Na2MgSi2O6 in No. 43 by r2SCAN -> unit cell volume 1139 Å³, number of formula units Z 8
zinc-blende BeS in No. 216 by r2SCAN+D3(BJ)-ATM -> unit cell volume 114.1 Å³, number of formula units Z 4
MgTi2Ni3 in No. 123 by PBEsol -> unit cell volume (6 atoms) 81.55 Å³
RbNaMg2H6 in No. 225 by r2SCAN -> conventional cell volume 502.0 Å³, number of atoms in the cell 40